Task: estimate the r2SCAN meta-GGA result for CoFeRhS4 (space group P4122).
Answer: Co 3d partial density of states at the Fermi level per eV per Co atom 0.19, Fe 3d partial density of states at the Fermi level per eV per Fe atom 0.20, Rh 4d partial density of states at the Fermi level per eV per Rh atom 0.086 and S 3p partial density of states at the Fermi level per eV per S atom 0.066

Q: What does r2SCAN meta-GGA give for MnNi6Rh (space group P4/mmm, no. 123)?
A: The μ_0M_s is 1.21 T and the spin polarization P at the Fermi energy is -69 %.

Task: estimate the r2SCAN+rVV10 result for C18H20CdN6O8 (space group P-1).
Answer: density-of-states mass of conduction electrons 8.8 m0, CB effective density of states at room temperature 6.6e+20 cm^-3, energy separation to the next conduction band 0.28 eV, hole effective mass mp* 6.3 m0, effective hole mass for density of states calculations 7.7 m0 and effective density of states for holes at room temperature 5.4e+20 cm^-3

Task: estimate the HSE06 hybrid DFT result for Nb2MoZn (space group P4/mmm, no. 123) (under uniaxial strain of -2.25% in the [110] direction).
Answer: lowest optical-branch frequency at the BZ center (negative for an imaginary mode) 130.0 cm^-1

Q: What does HSE06+BSE give for fergusonite LuNbO4 (space group C2/c) (+2% biaxial strain in the (001) plane, other dimensions held) (remark: doubtful)?
A: The binding energy E_bind of the lowest momentum-direct exciton is 0.842 eV, the energy of the lowest optically active exciton is 4.793 eV and the index of refraction n at a wavelength of 589 nm accounting for electron-hole attraction is 2.215.

Q: What does r2SCAN meta-GGA give for Cu3MgFe2O8 (space group R-3m, no. 166)?
A: The Cu local moment is -0.80 μB and the Fe local moment is 3.49 μB.

Task: estimate the HISS result for In4GaAsSb4 (space group R3m, no. 160) (pressure: 1.5 GPa).
Answer: average volume per atom 31.0 Å³ per atom

Q: What does r2SCAN+rVV10 shifted to the HSE06 gap give for SnCl2·2H2O (space group P21/c, no. 14)?
A: The index of refraction for 589 nm light polarized perpendicular to the bc-plane is 1.82, the refractive index nb at 589 nm is 1.95 and the c-axis refractive index at 589 nm is 1.97.